Computed values

GGA-PBE predicts that Cr3PtB2C (Cmcm) has a unit cell volume of 269.6 Å³ and a number of atoms in the cell of 28.

MS1 predicts that Hf2RuPdP2 (#115) has a unit cell volume of 104.8 Å³, a number of atoms in the cell of 6 and a volume per atom of 17.46 Å³.

HSE gives Ni2CoAl5 (Imm2) a unit cell volume (16 atoms) of 202.0 Å³ and a volume per atom of 12.62 Å³.

r²SCAN gives TaNb2Sb (P42/mmc) a cell volume V of 147.0 Å³ and a number of formula units Z of 2.